{"compound": "monoclinic Cu2HgSnS2TeSe", "space_group": "Cm, #8", "method": "hybrid DFT (HSE06)", "energy of mixing from Cu2HgSnS2Se2 and Cu2HgSnS2Te2 in the Fmm2 structure [meV/atom]": 1.467}